{"formula": "In3CoLa3Ge2", "sg": "P-62m, #189", "xc": "r²SCAN", "minimum cobalt–indium bond distance d_min [Å]": 2.84, "minimum indium–germanium bond distance d_min [Å]": 2.96, "minimum lanthanum–cobalt bond distance d_min [Å]": 3.02}
{"formula": "Mg2Pd2Ga", "sg": "C2/c", "xc": "r²SCAN", "minimum palladium–gallium bond distance d_min [Å]": 2.46, "minimum magnesium–palladium bond distance d_min [Å]": 2.79}